Calculated properties

When HfPd$_{2}$Ag in P4/mmm, no. 123 is calculated with r2SCAN+D3(BJ)-ATM+SOC, the unit-cell volume (4 atoms) is 66.29 Å³.

When NaCl-type tin telluride is calculated with SevenNet-l3i5 (machine-learned potential), the unit-cell volume is 263.7 Å³, the number of atoms in the cell is 8 and the volume per atom is 32.96 Å³.

When Sn$_{4}$Hg$_{2}$S$_{3}$Te$_{3}$ in Pm, no. 6 is calculated with DFT (PBEsol), the unit-cell volume (12 atoms) is 343.6 Å³.

When ThIrSi in I4$_{1}$md, no. 109 is calculated with DFT (PBE), the unit-cell volume is 253.0 Å³ and the number of atoms in the cell is 12.

We ran DFT (r2SCAN) on Ti$_{4}$Rh$_{3}$Pd in Pmma, no. 51 and found that its unit-cell volume is 239.2 Å³ and its number of atoms in the cell is 16.

We ran r2SCAN+rVV10 on C6H7ClN4O2 in C2/c and found that its unit-cell volume is 1549 Å³ and its number of atoms in the cell is 160.

We ran PET-MAD-S 1.6 (machine-learned potential) on Cs2PdI2Br4 in I4/mmm and found that its unit-cell volume is 662.0 Å³, its number of formula units Z is 2 and its volume per atom is 36.78 Å³.

When Hf$_{2}$ZnN in P6$_{3}$/mmc, no. 194 is calculated with DFT (r2SCAN), the unit-cell volume is 124.0 Å³ and the number of atoms in the cell is 8.